Computed values

- β-MoB [Cmcm]: PBEsol, quasi-harmonic to first order, at constant pressure heat capacity at constant pressure at 300 K by PBEsol 37.8 J/(mol K) [observed: MoB (phase not stated): heat capacity = 39.2 J/(mol K)]
- rhombohedral Rh2Te3 [R-3]: PBEsol, quasi-harmonic to first order, at constant pressure heat capacity at constant pressure at 300 K by PBEsol 123.0 J/(mol K)
- Ti2TaN3 [Immm]: PBEsol, quasi-harmonic to first order, at constant pressure, with the electrons' part, if any heat capacity at constant pressure at 300 K by PBEsol 118.2 J/(mol K)
- tetragonal NaLiS [P4/nmm]: PBEsol, quasi-harmonic to first order, at constant pressure, with the electrons' part, if any heat capacity at constant pressure at 300 K by PBEsol 69.0 J/(mol K)
- β-LuAlB4: PBEsol, quasi-harmonic to first order, at constant pressure, with the electrons' part, if any heat capacity at constant pressure at 300 K by PBEsol 97.8 J/(mol K)
- tetragonal SrPt2Cd4 [P42/mnm]: PBEsol, quasi-harmonic to first order, at constant pressure, with the electrons' part, if any heat capacity at constant pressure at 300 K by PBEsol 176.4 J/(mol K)
- anti-Th3P4-type La4Sb3: PBEsol, quasi-harmonic to first order, at constant pressure, with the electrons' part, if any heat capacity at constant pressure at 300 K by PBEsol 178.5 J/(mol K)
- orthorhombic Al2CO [Pna21]: PBEsol, quasi-harmonic to first order, at constant pressure, with the electrons' part, if any heat capacity at constant pressure at 300 K by PBEsol 67.6 J/(mol K)
- orthorhombic ThHfN3 [Pbam]: PBEsol, quasi-harmonic to first order, at constant pressure, with the electrons' part, if any heat capacity at constant pressure at 300 K by PBEsol 98.0 J/(mol K)
- LiCuAl [P-62m]: PBEsol, quasi-harmonic to first order, at constant pressure heat capacity at constant pressure at 300 K by PBEsol 67.8 J/(mol K)
- cubic La3CdO [Pm-3m]: PBEsol, quasi-harmonic to first order, at constant pressure, with the electrons' part, if any heat capacity at constant pressure at 300 K by PBEsol 122.5 J/(mol K)
- cubic NaLi2As [Fm-3m]: PBEsol, quasi-harmonic to first order, at constant pressure, with the electrons' part, if any heat capacity at constant pressure at 300 K by PBEsol 94.0 J/(mol K)
- orthorhombic ZrPdP [Pnma]: PBEsol, quasi-harmonic to first order, at constant pressure, with the electrons' part, if any heat capacity at constant pressure at 300 K by PBEsol 71.4 J/(mol K)
- YbPdSn [Pnma]: PBEsol, quasi-harmonic to first order, at constant pressure, with the electrons' part, if any heat capacity at constant pressure at 300 K by PBEsol 77.1 J/(mol K)
- tetragonal LiGaO2 [I-42d]: PBEsol, quasi-harmonic to first order, at constant pressure, with the electrons' part, if any heat capacity at constant pressure at 300 K by PBEsol 74.4 J/(mol K)
- monoclinic CaMgU2O8 [C2/m]: PBEsol, quasi-harmonic to first order, at constant pressure heat capacity at constant pressure at 300 K by PBEsol 241 J/(mol K)